Calculations on a vacant B site adjacent to a substitutional Be impurity at the B site in c-boron nitride with HSE06 hybrid DFT (remark: Be_B–v_B(-3) may not be converged; Be_B–v_B can rearrange into a lower defect) yield a total magnetisation (charge state -3) of 1 μ_B.
With r2SCAN+rVV10 with HSE06 band edges, we obtain for a substitutional N impurity at the S site in BaLaAuSeS2 (#63) (optimal growth conditions for forming the defect) (remark: further charges may be stable) a formation energy E_f of the defect with charge +1 for a Fermi level at the top of the valence band of 3.44 eV and a formation energy E_f of the defect with charge -1 for a Fermi level at the top of the valence band of 4.84 eV.
Calculations on Sc2AgMg (#63) with HSE06 hybrid DFT (remark: doubtful: it includes the strain energy of another functional's geometry) yield a formation enthalpy of -0.17 eV per atom.
Calculations on Li2Mn2Br7 (C2/m) with r2SCAN+U+rVV10 yield an E(VB) − E(VB−1) in the spin channel of the valence-band maximum of 0.06 eV.